Simulation summary

Calculations on C1 Sc2 Ti1 Zn1 [P4/mmm] with r2SCAN yield an energy above the convex hull of 81 meV atom⁻¹, a cohesive energy E_c of 4.88 eV per atom, a N(E_F) of 0.43 per eV per atom, a bare electronic specific heat coefficient γ of 5.05 mJ/(mol K²) and a density of 4.27 g/cm3.
With r2SCAN, we obtain for Ag1 Au6 Zr1 [C2/m] an energy above the convex hull of 30 meV atom⁻¹, a cohesive energy E_c of 3.92 eV per atom, a N(E_F) of 0.38 per eV per atom, a bare electronic specific heat coefficient γ of 7.12 mJ/(mol K²), a density of 16.02 g/cm3 and a formation energy with SOC of -0.296 eV per atom.
With r2SCAN, we obtain for Hf1 P2 Ti1 [P-6m2] an energy above the convex hull of 8 meV atom⁻¹, a cohesive energy E_c of 5.82 eV per atom, a N(E_F) of 0.34 per eV per atom, a bare electronic specific heat coefficient γ of 3.24 mJ/(mol K²), a density of 7.15 g/cm3 and a formation energy with SOC of -1.367 eV per atom.
Calculations on Nb2Mo4Si5 [Ibam] with r2SCAN yield an energy above the convex hull of 23 meV atom⁻¹, a cohesive energy E_c of 5.84 eV per atom, a N(E_F) of 0.59 per eV per atom, a bare electronic specific heat coefficient γ of 15.4 mJ/(mol K²) and a density of 7.35 g/cm3.
Calculations on Mo1 W6 Zr1 [P4/mmm] with r2SCAN yield an energy above the convex hull of 85 meV atom⁻¹, a cohesive energy E_c of 7.36 eV per atom, a N(E_F) of 0.41 per eV per atom, a bare electronic specific heat coefficient γ of 7.68 mJ/(mol K²), a density of 16.33 g/cm3 and a formation energy with SOC of 0.043 eV per atom.
Calculations on Ca1 Pd1 [Cmcm] with r2SCAN yield an energy above the convex hull of 0.0 meV atom⁻¹, a cohesive energy E_c of 3.76 eV per atom, a N(E_F) of 0.30 per eV per atom, a bare electronic specific heat coefficient γ of 1.42 mJ/(mol K²) and a density of 5.24 g/cm3.
Calculations on Ca1 Ni1 Sn3 [Cmmm] with r2SCAN yield an energy above the convex hull of 0.0 meV atom⁻¹, a cohesive energy E_c of 3.72 eV per atom, a N(E_F) of 0.32 per eV per atom, a bare electronic specific heat coefficient γ of 3.75 mJ/(mol K²), a density of 6.31 g/cm3 and a formation energy with SOC of -0.414 eV per atom.
Calculations on Al3 C3 Nb4 Y2 [C2/c] with r2SCAN yield an energy above the convex hull of 0.0 meV atom⁻¹, a cohesive energy E_c of 6.28 eV per atom, a N(E_F) of 0.48 per eV per atom, a bare electronic specific heat coefficient γ of 13.7 mJ/(mol K²) and a density of 5.69 g/cm3.
With r2SCAN, we obtain for Mg2Pd3Bi2 [R3m] an energy above the convex hull of 40 meV atom⁻¹, a cohesive energy E_c of 3.36 eV per atom, a N(E_F) of 0.37 per eV per atom, a bare electronic specific heat coefficient γ of 6.09 mJ/(mol K²), a density of 9.26 g/cm3 and a formation energy with SOC of -0.420 eV per atom.
Calculations on Sr6PtAg2 [P21/c] with r2SCAN yield an energy above the convex hull of 22 meV atom⁻¹, a cohesive energy E_c of 2.83 eV per atom, a N(E_F) of 0.63 per eV per atom, a bare electronic specific heat coefficient γ of 13.32 mJ/(mol K²), a density of 4.42 g/cm3 and a formation energy with SOC of -0.351 eV per atom.
Calculations on As1 Se1 Tm1 [Pnma] with r2SCAN yield an energy above the convex hull of 0.0 meV atom⁻¹, a N(E_F) of 0.009 per eV per atom, a bare electronic specific heat coefficient γ of 0.06 mJ/(mol K²) and a density of 8.32 g/cm3.
Calculations on Ga1 Rh2 [Pnma] with r2SCAN yield an energy above the convex hull of 0.0 meV atom⁻¹, a cohesive energy E_c of 5.06 eV per atom, a N(E_F) of 0.59 per eV per atom, a bare electronic specific heat coefficient γ of 4.20 mJ/(mol K²) and a density of 11.1 g/cm3.
Calculations on Au3 Ca2 Ge1 [Pmm2] with r2SCAN yield an energy above the convex hull of 35 meV atom⁻¹, a cohesive energy E_c of 3.79 eV per atom, a N(E_F) of 0.32 per eV per atom, a bare electronic specific heat coefficient γ of 4.56 mJ/(mol K²), a density of 9.33 g/cm3 and a formation energy with SOC of -0.748 eV per atom.
Calculations on Sc4Ga2Al5 [P2/m] with r2SCAN yield an energy above the convex hull of 103 meV atom⁻¹, a cohesive energy E_c of 4.10 eV per atom, a N(E_F) of 0.52 per eV per atom, a bare electronic specific heat coefficient γ of 13.4 mJ/(mol K²) and a density of 3.70 g/cm3.
With r2SCAN, we obtain for Co1 Ga5 Rh4 [P4/mmm] an energy above the convex hull of 0.0 meV atom⁻¹, a cohesive energy E_c of 4.69 eV per atom, a N(E_F) of 0.27 per eV per atom, a bare electronic specific heat coefficient γ of 6.3 mJ/(mol K²) and a density of 10.3 g/cm3.
Calculations on Ir1 Pt1 Ti6 [Pm-3] with r2SCAN yield an energy above the convex hull of 0.0 meV atom⁻¹, a cohesive energy E_c of 5.77 eV per atom, a N(E_F) of 0.74 per eV per atom, a bare electronic specific heat coefficient γ of 14.00 mJ/(mol K²), a density of 8.86 g/cm3 and a formation energy with SOC of -0.665 eV per atom.
With r²SCAN+U, we obtain for La1 Mn1 O6 Sr1 Ti1 [P2/c] an energy above the convex hull of 10 meV atom⁻¹, a N(E_F) of 0.05 per eV per atom, a bare electronic specific heat coefficient γ of 1.2 mJ/(mol K²) and a density of 5.89 g/cm3.
With r2SCAN, we obtain for Dy1 Ga4 Ti2 [I4/mmm] an energy above the convex hull of 20 meV atom⁻¹, a N(E_F) of 0.51 per eV per atom, a bare electronic specific heat coefficient γ of 8.40 mJ/(mol K²), a density of 7.24 g/cm3 and a total magnetic moment μ_tot excluding 4f electrons of 0.00 μB per formula unit.
With r2SCAN, we obtain for Fe1 Mn4 Ti5 [P4/mmm] an energy above the convex hull of 4 meV atom⁻¹, a cohesive energy E_c of 4.24 eV per atom, a N(E_F) of 0.80 per eV per atom, a bare electronic specific heat coefficient γ of 18.7 mJ/(mol K²) and a density of 6.24 g/cm3.
Calculations on Ba2 Cu1 Ga3 In4 [P-4m2] with r2SCAN yield an energy above the convex hull of 57 meV atom⁻¹, a cohesive energy E_c of 3.04 eV per atom, a N(E_F) of 0.31 per eV per atom, a bare electronic specific heat coefficient γ of 7.4 mJ/(mol K²) and a density of 6.53 g/cm3.
Calculations on Au8 Ge3 Sr3 [Pnnm] with r2SCAN yield an energy above the convex hull of 31 meV atom⁻¹, a cohesive energy E_c of 3.72 eV per atom, a N(E_F) of 0.30 per eV per atom, a bare electronic specific heat coefficient γ of 9.9 mJ/(mol K²), a density of 11.37 g/cm3 and a formation energy with SOC of -0.546 eV per atom.
With r2SCAN, we obtain for Au1 Cd3 Li8 [Cm] an energy above the convex hull of 15 meV atom⁻¹, a cohesive energy E_c of 1.87 eV per atom, a N(E_F) of 0.35 per eV per atom, a bare electronic specific heat coefficient γ of 10.0 mJ/(mol K²), a density of 4.68 g/cm3 and a formation energy with SOC of -0.264 eV per atom.
Calculations on Ag1 Ga5 Sc3 [P-62m] with r2SCAN yield an energy above the convex hull of 0.0 meV atom⁻¹, a cohesive energy E_c of 3.82 eV per atom, a N(E_F) of 0.45 per eV per atom, a bare electronic specific heat coefficient γ of 9.54 mJ/(mol K²) and a density of 6.13 g/cm3.
With r2SCAN, we obtain for MnPdRh2S8 [P2/m] an energy above the convex hull of 137 meV atom⁻¹, a cohesive energy E_c of 3.92 eV per atom, a N(E_F) of 0.49 per eV per atom, a bare electronic specific heat coefficient γ of 13.8 mJ/(mol K²) and a density of 5.06 g/cm3.